{"formula": "rhombohedral IO6RbSr2", "sg": "R-3", "xc": "r2SCAN meta-GGA", "theoretical direct band gap [eV]": 3.74, "theoretical Eg (with SOC) [eV]": 3.42}
{"formula": "rhombohedral BaC2NiO6", "sg": "R-3", "xc": "HSE06 hybrid DFT", "theoretical direct band gap [eV]": 5.27}